Simulation summary

Na2Sb4O11 in R-3c (temperature: 300) was studied in hybrid DFT (HSE06), where its lattice thermal conductivity along c at 300 K by the Boltzmann equation in HSE06 equals 4.97 W/(m K).